Computed values

When tetragonal ZnCo5Ti2B2 in P4/mbm, tetragonal is calculated with DFT-r2SCAN, the titanium electric field gradient (Vzz) is 1.98 ×10²¹ V/m², the η of the EFG at Ti is 0.82, the size of the Ti NMR quadrupolar coupling CQ is 11.8 MHz, the maximum titanium nuclear quadrupole resonance (NQR) frequency is 2.35 MHz, the zinc electric field gradient (Vzz) is 1.18 ×10²¹ V/m² and the η of the EFG at Zn is 0.00.